orthorhombic intermetallic LaScAl4 (space group Pmma, #51), superlattice with 2/2 periodicity
functional: PBEsol
bulk modulus: 79 GPa

hexagonal nickel bismuth telluride Ni2BiTe (space group P-6m2, #187)
functional: r2SCAN
bulk modulus: 105 GPa

MoWAl2Co4 (space group Amm2)
functional: MACE-MPA-0 (machine-learned potential)
bulk modulus: 187 GPa

Be3Cd3S5Se (space group P3m1)
functional: PET-OMAD-S (machine-learned potential)
bulk modulus: 67 GPa

tetragonal tungsten disilicide
functional: r2SCAN
bulk modulus: 235 GPa
experiment: bulk modulus 222 GPa

ScHfIrAg (space group F-43m)
functional: MACE-MPA-0 (machine-learned potential)
bulk modulus: 141 GPa

monoclinic strontium calcium titanium oxide SrCa3Ti4O12 (space group Pm, #6)
functional: r2SCAN
bulk modulus: 161 GPa

orthorhombic intermetallic NbFeRhPt (space group Pmmm, #47)
functional: r2SCAN
bulk modulus: 232 GPa

triclinic In7ReB8O24 (space group P-1, #2)
functional: r2SCAN
bulk modulus: 179 GPa

triclinic intermetallic Ag4Al3 (space group P-1, #2)
functional: r2SCAN
bulk modulus: 104 GPa

orthorhombic intermetallic Ni5Pd (space group Cmmm, #65)
functional: r2SCAN
bulk modulus: 208 GPa

monoclinic aluminum vanadium chloride Al2VCl8 (space group C2/c, #15)
functional: r2SCAN+U+rVV10
bulk modulus: 13 GPa

Zn2Cd2STe3 (space group C2)
functional: HSE06
bulk modulus: 48 GPa

orthorhombic nickel gallium boride Ni9GaB8 (space group Cmcm, #63)
functional: r2SCAN
bulk modulus: 251 GPa

cubic intermetallic CdYCu4 (space group F-43m, #216)
functional: PET-MAD-S 1.6 (machine-learned potential)
bulk modulus: 98 GPa

orthorhombic nickel platinum oxide NiPt3O6 (space group Cmmm, #65)
functional: r2SCAN+U
bulk modulus: 222 GPa

hexagonal MoW3Te4Se4 (space group P-6m2, #187)
functional: r2SCAN+rVV10
bulk modulus: 46 GPa

AlZr3Si2S3 (space group Pmmn)
functional: r2SCAN
bulk modulus: 131 GPa

RhAg7 (space group Fm-3m)
functional: r2SCAN
bulk modulus: 118 GPa

orthorhombic intermetallic Zn5Sc3 (space group Cmmm, #65)
functional: HSE06
bulk modulus: 76 GPa

La4AgTe2Se (space group P2/m)
functional: r2SCAN+rVV10
bulk modulus: 60 GPa

In2UO6 (space group P321)
functional: r2SCAN
bulk modulus: 152 GPa

rhombohedral Zr3CeC2N2 (space group R-3m, #166)
functional: r2SCAN
bulk modulus: 205 GPa

orthorhombic intermetallic LaCu3Zn2 (space group Cmmm, #65)
functional: r2SCAN
bulk modulus: 97 GPa